DFT results

r²SCAN run on hafnium ruthenium phosphide (HfRu6P4) (P-6m2) finished: E_f = -0.75 eV/atom
r²SCAN run on Y2Zn15Ga2 intermetallic (R-3m) (remark: metallic, and in good metals electrons carry most of the heat) finished: bulk modulus divided by modulus of rigidity = 1.48, compressional wave velocity = 4.94 km s⁻¹, shear-wave speed c_s = 2.95 km s⁻¹, average acoustic velocity = 3.26 km s⁻¹, θ_Debye = 388 K, amorphous limit of the lattice thermal conductivity = 0.96 W/(m·K)
PBEsol run on copper chromium telluride (CuCrTe2) (R-3m) finished: DOS within ~0.4 eV of E_F = 0.253 states/eV per atom, spin polarization around the Fermi energy = 41.49 %, largest local spin magnetic moment μ_spin = 3.031 Bohr magnetons
r2SCAN+rVV10 with HSE06 band edges run on magnesium beryllium telluride (MgBe2Te3) (Cc), V_Te, 4a site at (0.36, 0.23, 0.63) (remark: further charges may be stable) finished: unpaired-electron count n_unp at a net charge of +2 = 0.00, unpaired-electron count n_unp at a net charge of +1 = 1, unpaired-electron count n_unp at a net charge of 0 = 0.00, unpaired-electron count n_unp at a net charge of -1 = 1, unpaired-electron count n_unp at a net charge of -2 = 0.00
r²SCAN run on Zn2TeO5 (C2/c) finished: average volume per atom = 11.2 Å^3/atom
r²SCAN run on Lu2SSe2 (Immm), -1% uniaxial strain parallel to [001] finished: maximum distance from Lu to its first-shell neighbors = 2.796 Å, mean transverse strain ε_trans = 0.147 %
LDA run on rhodochrosite (MnCO3) (R-3c), +2% uniaxial strain along [0001] finished: magnetic moment = 0.00 μB per atom
r2SCAN with HSE06 band edges run on Na2Ga2GeO6 (C2/m), Mg_Ga (remark: further charges may be stable) finished: unpaired-electron count n_unp at a net charge of 0 = 1, unpaired-electron count n_unp at a net charge of -1 = 0.00